Calculations on the neutral Sc vacancy (V_Sc) in W3Sc2Si4 (Pnma) (Sc-rich limit) with DFT-r2SCAN yield a unrelaxed formation energy of 3.62 eV and a change of net moment of 0.0 μB. With DFT-r2SCAN, we obtain for Pt5IrTi2 (Pbam) a states at the Fermi level of 0.44 per eV per atom. Calculations on Al2In2As3Sb (R3m) (+2% strain applied along the [1-100] axis) with DFT-r2SCAN yield a lowest optical phonon at the zone centre (negative if imaginary) of 31.61 cm⁻¹. With DFT (LDA), we obtain for GeBi2Se4 (R3m) (remark: doubtful: the gap is so narrow that the bands may be crossed or inverted) a calculated band gap of 0.13 eV. Calculations on CrGaF4 (C2/c) with r2SCAN+U shifted to the HSE06 gap yield a refractive index at 589 nm (at 20° from a) of 1.87, a refractive index at 589 nm (along b) of 1.89 and a refractive index at 589 nm (at 36° from c) of 1.90. With DFT-r2SCAN, we obtain for Zn5Ag2Ir (I4/mmm) a states at the Fermi level per eV per atom of its element (Ir 5d) of 0.49, a states at the Fermi level per eV per atom of its element (Ag 4d) of 0.032 and a states at the Fermi level per eV per atom of its element (Zn 3d) of 0.007. Calculations on the CuInSe2(101)/CdSiAs2(101) heterointerface with r2SCAN+rVV10 (remark: this method missed its lab check) yield a valence offset (film less substrate) of -0.06 eV and a conduction offset (film less substrate) of -1.15 eV. Calculations on the neutral O vacancy (V_O) in NiMg3O4 (Pm-3m) (Wyck. 3d, frac. coords [0.5, 0, 0], O-rich regime) with r2SCAN+U yield a formation energy of 6.05 eV. Calculations on FeVP (Pnma) with DFT-r2SCAN yield a bulk modulus of 227 GPa. With DFT-HSE06, we obtain for Al2AgNaF8 (P2_1/m) a volume of 12.4 Å³/atom. Calculations on Mg2SiO4 (P-3m1) (at 600 K) with DFT-r2SCAN yield a lattice thermal conductivity within one 100 nm grain (a) of 3.1 W/(m K), a lattice thermal conductivity within one 100 nm grain (b) of 3.1 W/(m K) and a lattice thermal conductivity within one 100 nm grain (c) of 6.4 W/(m K). With r2SCAN+rVV10, we obtain for AlGaSbAs (R3m) (calculated at 300 K) a frequency below which heat is carried in 100 nm grains (50%) of 71 cm-1 and a frequency below which heat is carried in 100 nm grains (90%) of 124 cm-1. Calculations on Zr8O3N (C2/m) with DFT-r2SCAN yield an interband ε2 (0.5 eV) of 47, an interband ε2 (0.75 eV) of 31, an interband ε2 (1 eV) of 25, an interband ε2 (1.25 eV) of 26, an interband ε2 (1.5 eV) of 25 and an interband ε2 (2 eV) of 17. With DFT-r2SCAN, we obtain for Rh5Hf3 (Pbam) a calculated band gap with spin-orbit coupling of 0.00 eV. Calculations on CuGe10MoTe8Se4 (P3m1) with r2SCAN+rVV10 yield a shear modulus of 24 GPa and a Young's modulus of 61 GPa. Calculations on Zn5Pd2La (Immm) with DFT-r2SCAN yield a resistivity times mean free path along worst axis of 19.1 ×10⁻¹⁶ Ω m².